Computed values

We ran PBEsol on the Cd knock-out event in AlAs at −1% lattice strain and found that its Frenkel-pair formation energy EFP is 3.77 eV.